Crystal & Symmetry & Theory & Remark & Result \\
\hline
Pt3La4Te & P6_3/mmc & r2SCAN+rVV10 & - & unit cell volume (Z = 2) 460.5 Å³ \\
BaSi2 & P6/mmm & DFT-PBEsol & - & unit cell volume 73.02 Å³; number of atoms in the cell 3 \\
TaCu16Gd7O32 & P1 & r2SCAN+U & - & unit-cell volume 627.2 Å³; number of atoms in the cell 56; volume per atom 11.20 Å³ \\
ordered scheelite-type Mo2FeBi3O12 & - & PBE+D3 & D3 may have made this false & unit cell volume 999.4 Å³; number of formula units Z 4; volume per atom 13.88 Å³ \\
Mg2SSe & P3m1 & DFT (LDA) & - & volume of the conventional unit cell 96.50 Å³; number of formula units Z 1 \\
SiAs2O7 & P6_3/m & DFT-PBE & - & unit cell volume (20 atoms) 268.9 Å³; volume per atom 13.44 Å³ \\
Ga2InBAs4 & P3m1 & GFN1-xTB (tight binding) & - & unit cell volume (8 atoms) 172.3 Å³ \\
cubic TiSrO3 & Pm-3m & DFT (LDA) & - & unit-cell volume 57.41 Å³; number of atoms in the cell 5; volume per atom 11.48 Å³ \\
Cd3MgSb8 & C222 & r2SCAN+rVV10 & - & conventional cell volume (24 atoms) 748.1 Å³; volume per atom 31.17 Å³ \\
Ga3Pt2 & P-3m1 & optB86b-vdW & - & cell volume V 83.40 Å³; number of formula units Z 1; volume per atom 16.68 Å³ \\
HfZrBr8 & P2 & PBE+D3(BJ) & - & unit cell volume 322.9 Å³; number of formula units Z 1 \\
Zr2O & P312 & DFT-r2SCAN & - & unit cell volume (18 atoms) 288.4 Å³ \\
Mo2W2Si7Ge & I4mm & PET-MAD-S 1.6 (machine-learned potential) & - & cell volume V (24 atoms) 324.4 Å³; volume per atom 13.51 Å³ \\
TiGe & Cmcm & DFT-r2SCAN & - & unit cell volume (Z = 4) 127.9 Å³; volume per atom 15.99 Å³ \\
Pb7SSe3Te3 & Cm & DFT-r2SCAN & - & cell volume V 881.4 Å³; number of formula units Z 2; volume per atom 31.48 Å³ \\
ZrSn2 & Fddd & OFR2 & - & conventional cell volume 536.3 Å³; number of atoms in the cell 24; volume per atom 22.35 Å³ \\
TiPdAs & Pnma & DFT-r2SCAN & - & unit-cell volume (Z = 4) 188.5 Å³ \\
Fe3Ir6GeSi2 & P-3m1 & MACE-MPA-0 (machine-learned potential) & - & volume of the conventional unit cell 165.9 Å³; number of formula units Z 1; volume per atom 13.82 Å³ \\
MoZr2C & P-6m2 & DFT-HSE06 & - & cell volume V 133.0 Å³; number of formula units Z 2 \\
Bi2RhCoZr2 & Pm & DFT-r2SCAN & - & unit-cell volume (24 atoms) 500.4 Å³ \\
Al2Mg6Ba & P4/mmm & DFT-PBEsol & - & volume of the conventional unit cell (Z = 1) 222.4 Å³; volume per atom 24.71 Å³ \\
CdZnO2 & P4/mmm & DFT-r2SCAN & - & conventional cell volume (4 atoms) 46.27 Å³ \\
VWPt6 & P-6m2 & DFT-r2SCAN & - & unit cell volume 120.4 Å³; number of atoms in the cell 8 \\
VMgI4 & P2/m & rVV10 & - & unit cell volume (Z = 1) 200.2 Å³ \\
La4Se3 & R-3m & vdW-DF & - & volume of the conventional unit cell (hexagonal axes, Z = 3) 689.6 Å³ \\
Si5Ge3Sn2 & Imm2 & GFN1-xTB (tight binding) & - & volume of the conventional unit cell 489.3 Å³; number of formula units Z 2 \\
ScTi3Be2Si4 & Cm & DFT-r2SCAN & - & volume of the conventional unit cell (20 atoms) 278.2 Å³ \\
VTi2ZrSi8 & Pmm2 & MACE-MPA-0 (machine-learned potential) & - & unit cell volume 174.1 Å³; number of formula units Z 1 \\
NiCo2Ta & P4/mmm & PET-OMat-S (machine-learned potential) & - & cell volume V 48.46 Å³; number of formula units Z 1 \\
VNaCl3 & R-3 & r2SCAN+U & - & cell volume (hexagonal axes) 681.0 Å³; number of formula units Z 6 \\
InGaN2 & R-3m & r2SCAN-L & - & conventional cell volume (hexagonal axes) 133.7 Å³; number of formula units Z 3 \\
Y4Sb3Bi & Cmmm & DFT-PBEsol & - & volume of the conventional unit cell (Z = 2) 462.7 Å³ \\